monoclinic Cu2 Ge1 Hg1 Se3 Te1 [#8] / PET-OMAD-S (machine-learned potential) / volume per atom 24 Å³/atom
LiCuAl2Se4 [I-4] / r2SCAN / volume per atom 22 Å³/atom
(LuxSc1−x)2Si2O7 (x = 0.35) [#12], random alloy / r2SCAN / volume per atom 12 Å³/atom
BaYPd4 [F-43m] / PBEsol / volume per atom 19 Å³/atom
monoclinic Au1 Cs1 F6 Rb1 [#8] / r2SCAN / volume per atom 18 Å³/atom
triclinic Ca6 K1 O8 [#2] / r2SCAN / volume per atom 15 Å³/atom
tetragonal Cu4 Pd5 [#139] / MEAM (force field) / volume per atom 13 Å³/atom
tetragonal Al1 Be1 Se4 Tl1 [#82] / PET-OMAD-S (machine-learned potential) / volume per atom 24 Å³/atom